DFT results

KSmHP3O10 (P-1) (at 300 K) was studied in r2SCAN meta-GGA, where its lattice thermal conductivity (a) equals 1.7 W/(m K), its lattice thermal conductivity (b) equals 1.2 W/(m K) and its lattice thermal conductivity (c) equals 1.2 W/(m K).